First-principles data

Formula, Symmetry, Theory, Electron band mass [mₑ]
RbBaUSe4, "I4mm, #107", r²SCAN+rVV10, 3.70